First-principles data

| formula | symmetry | system | method | remark | result |
|---|---|---|---|---|---|
| Cs2CdSn3Se8 | P212121 | N on Se's site, site 4a at 0.02 0.11 0.74, in the growth that favours it most | r2SCAN+rVV10 with HSE06 band edges | further charges may be stable | E_form (E_F at midgap) 3.46 eV |
| Zn2Cd2SSeTe2 | Fmm2 | - | HSE06 | - | maximum zone-centre vibrational frequency of the computational cell 259.7 1/cm; enthalpy of mixing ΔH_mix from the I4̄2m end members Cd₄SSeTe₂ and Zn₄SSeTe₂ 11.58 meV per atom |
| SrBiS2Cl | C2/m | - | optB88-vdW | doubtful: it includes the strain energy of another functional's geometry | enthalpy of formation -1.53 eV per atom |
| Cs₂Ag₂UTe₄ | C2/m, No. 12 | - | r2SCAN+rVV10 | - | energy above hull (E_hull) 0.0 meV per atom; cohesion energy 3.59 eV per atom; density ρ 6.47 g cm⁻³ |
| C₈H₉Cl₂NO₄ | P1̄, No. 2 | - | r2SCAN+rVV10 | - | hole mass 16° off the a-axis 8.0 m0; hole effective mass at 16° from [11̄1] 9.6 m0; hole effective mass at 7° from [011] 17 m0 |
| TlHgI | P4/nmm, No. 129 | - | r2SCAN+rVV10 | - | energy above hull (E_hull) 37 meV per atom; cohesion energy 1.96 eV per atom; density ρ 8.50 g cm⁻³; SOC-corrected formation energy -0.372 eV per atom |
| AgInCr₄Se₈ | F4̄3m, No. 216 | - | r2SCAN | - | μ_Ag -0.04 μ_B; μ_Cr 2.94 μ_B |
| Pt₂GaSe₃ | P3̄m1, No. 164 | - | r2SCAN+rVV10 | - | mean interband ε″ (800–2500 nm) 33 |